Formula	Symmetry	Functional	Remark	Result
C16H14K2N6O5	C2	r²SCAN+rVV10	-	bulk modulus B_0 16 GPa
Au (111) on top of ZnSe (111)A, lattice match 3	-	r²SCAN+rVV10	this method failed a lab check: work of separation	interfacial work of separation 1.31 J m⁻²
Cs2SnTe3O12	R-3m	r2SCAN	-	nearest-neighbour Te–O distance 1.88 Å; nearest-neighbour Sn–O distance 2.05 Å; nearest-neighbour Cs–O distance 3.10 Å
BeSe2	C2/m	SevenNet-0 (machine-learned potential)	-	average volume per atom 18.6 A^3/atom